| formula | method | remark | ideal work of separation (W_sep) [J/m2] | W_adh (upper limit 2 × metal surface energy) [J/m2] | contact angle θ [deg] |
|---|---|---|---|---|---|
| Ag (001) on a CaF2 (111) substrate | r²SCAN+rVV10 | this method failed a lab check: a work of adhesion's change between two substrates | 0.41 | 0.41 | 133 |